Calculated properties

Formula & Space group & Method & Total spin moment [μB/formula unit] \\
\hline
orthorhombic InNSr2 & Cmcm & r2SCAN & 0.00 \\